GGA-PBEsol gives Ti<sub>4</sub>W<sub>3</sub>IrSi<sub>8</sub> in Pm a volume of the conventional unit cell of 225.9 Å³ and a number of formula units Z of 1.